Calculations on CoPd2In2 (P3m1) with PET-OMat-S (machine-learned potential) yield a lowest ω_opt(Γ) (< 0 if imaginary) of 87.71 cm-1.
Calculations on the F(O) defect in pseudowollastonite-type strontium metasilicate (Wyckoff position 8f (0.22, 0.41, 0.38)) with r²SCAN with HSE06 band edges yield a zero-phonon transition energy for hole capture by the q = -1 defect of 4.54 eV, a lattice reorganization energy λ (h⁺ capture, initial q = -1) of 2.00 eV, an average phonon energy for hole capture in charge state -1 of 61 meV, a lower bound on the Huang–Rhys factor S for hole capture in charge state -1 of 33.0, a classical hole capture barrier (q = -1) of 0.81 eV and a luminescence band maximum for radiative capture of a hole by the defect with charge -1 of 2.54 eV.
Calculations on Sc₂BrCl₂ (#12) with r²SCAN with spin–orbit coupling yield a r2SCAN gap with SOC of 0.69 eV.
Calculations on YRh₄Ga₃ (#166) with DFT (r2SCAN) yield an ε_2 at 3 eV excluding the intraband (Drude) term of 14 and an ε_2 at 5 eV excluding the intraband (Drude) term of 7.9.